Calculated properties

Pd2 Si2 Sr1 (space group No. 139) by r2SCAN -> thermal pressure slope ∂Pth/∂T along a at 300 K 4.4 MPa/K, compressive thermal stress along b per unit temperature rise in a fixed cell at 300 K 4.4 MPa/K, temperature derivative of thermal pressure in the c direction at 300 K 3.1 MPa/K
InAlPBi (space group P-4m2) by SG4 -> cell volume per atom 28.0 Å3/atom